Simulation summary

LaRu (space group Pm-3m) | r2SCAN+rVV10 | volume: 22.0 Å³ per atom
PtAu (space group P4/mmm) | PW91 | volume: 16.9 Å³ per atom
cesium palladium(IV) bromide (space group P-3m1, trigonal) | r2SCAN+rVV10 | energy of formation: -1.15 eV per atom
TiTaAgAl3 (space group Amm2) | DFT (PBE) | energy of formation: -0.20 eV per atom
L12 YPt3, neutral platinum-on-yttrium antisite (Pt_Y), supercell size: 32 atoms | DFT (PBEsol) (remark: doubtful) | density of states within about 0.4 eV of the Fermi level: 0.770 states/eV per atom
KCu10Se2 (space group P4/mmm) | r2SCAN meta-GGA | density: 7.06 g/cm³ | energy above competing phases: 38 meV/atom | cohesive energy: 3.66 eV/atom | states at Fermi level: 0.27 per eV per atom
24R-zinc monosulfide (space group R3m, rhombohedral) | DFT (PBEsol) | hole mass (harmonic mean over directions): 0.388 m_e [measured: ZnS (phase not stated): hole mass 0.58 m_e (300 K, zincblende and wurtzite not distinguished)]
CaThB4C4 (space group P4/m, tetragonal) | phonons alone in r2SCAN, at 300 K | mean free path of electrons at 300 K in r2SCAN: 6.9 nm
NV⁻ center in 3C-SiC with three Sn atoms at back sites under (+0.1, +0.1, −1)% strain | r2SCAN energies of spin-polarised determinants | zero-spin state above the triplet: 0.17 eV
α-Ti (space group P63/mmc) | DFT (PBEsol) (remark: doubtful) | lowest optical phonon at the zone centre (negative if imaginary): 126.7 cm⁻¹
LiY2Rh3 (20-25) (space group R-3m, rhombohedral) | r2SCAN meta-GGA | surface energy: 1.43 J/m²
InAl2P2As (space group Imm2, orthorhombic) | DFT (PBE) | mean electron mass: 0.34 electron masses
GST-124 (space group R3m, rhombohedral), free-standing 2D crystal, 2-layer slab | DFT-LDA | cleavage energy: 0.46 J/m²
LiPtGa2 (space group Fm-3m) | r2SCAN meta-GGA | density of states within about 0.2 eV of the Fermi level: 0.220 states/eV per atom | mean Fermi velocity: 11.16 10⁵ m/s
HfMoRu2P2 (space group P2_1/m, monoclinic) | DFT (PBEsol) | energy of formation: -0.89 eV per atom
GeSi3 (space group P-4m2, tetragonal), (110) in-plane biaxial strain of +1.2% | r2SCAN meta-GGA | volume: 21.0 Å³ per atom
WMoC (space group P3m1, trigonal) | DFT (PBEsol) | bulk modulus: 314 GPa
NaCl-type calcium monoselenide | PW91 | volume: 26.4 Å³ per atom
BaMgSi2O6 (space group I4/m, tetragonal) | r2SCAN meta-GGA | energy of formation: -3.06 eV per atom
Ba2RhH6 (space group Fm-3m, cubic) | r2SCAN meta-GGA | volume: 14.5 Å³ per atom
δ-gallium monoselenide (space group P6_3mc, hexagonal), free-standing 2D crystal, 2-layer slab | PBE+D3(BJ) | cleavage energy: 0.30 J/m²
Cs2Te2 (space group Pbam), temperature: 300 | self-consistent phonons (a learned potential corrected by r2SCAN+rVV10, on DFT's structure as the potential relaxed it when warm) | lowest static frequency in the superlattice at 300 K by SCPH in a potential corrected to r2SCAN: 18 cm⁻¹ | static frequency of the softest mode that doubles the cell at 300 K by SCPH in a potential corrected to r2SCAN: 18 cm⁻¹ | static frequency of the lowest optical mode at Γ at 300 K by SCPH in a potential corrected to r2SCAN: 27 cm⁻¹ | static frequency of the lowest optical mode at Γ, if it's polar, at 300 K by SCPH in a potential corrected to r2SCAN: 27 cm⁻¹ | anharmonicity σ at 300 K by SCPH in a potential corrected to r2SCAN+rVV10: 0.27 | vibrational free energy at 300 K by SCPH in a potential corrected to r2SCAN: -94.5 meV per atom
LaMg3 (space group Pm-3m, cubic) | r2SCAN meta-GGA | density: 3.11 g/cm³ | energy above competing phases: 125 meV/atom | cohesive energy: 2.29 eV/atom | states at Fermi level: 1.13 per eV per atom
wolframite indium orthotantalate (space group P2/c, monoclinic), temperature: 300, bands: hse06, carriers: holes, doping: 19 | derived from HSE06 and from r2SCAN's bands fitted to HSE06's (with spin-orbit coupling) | theoretical band gap with spin-orbit coupling: 5.33 eV